r2SCAN predicts that ScNi2Cu (P4/mmm, tetragonal) has a Cu quadrupolar asymmetry parameter ηQ of 0.00, a modulus of the copper nuclear quadrupole coupling e²Qq/h of 12.1 MHz and a Cu NQR frequency ν_NQR (highest line) of 6.07 MHz. r2SCAN+U gives Sr2Co2O5 (Cm, monoclinic) a Co 3d electron count per atom (filled states) of 6.9, an occupied Co 3d band center relative to the valence band maximum of -4.28 eV, an O 2p electron count per atom (filled states) of 5.2 and an occupied O 2p band center relative to the valence band maximum of -2.36 eV. r2SCAN gives BeSnN2 (I-42d, tetragonal) (at 300 kelvin) a frequency below which phonons contribute 50% of κL in 100 nm grains of 107 cm⁻¹ and a frequency below which phonons contribute 90% of κL in 100 nm grains of 364 cm⁻¹. r2SCAN predicts that a film of a-B0.8Ti0.2O1.37N0.15 on Si (remark: a learned potential made the glass; this method failed its lab check) has a dielectric film density of 2.032 g/cm³ and a gate dielectric optical permittivity ε_opt of 2.579.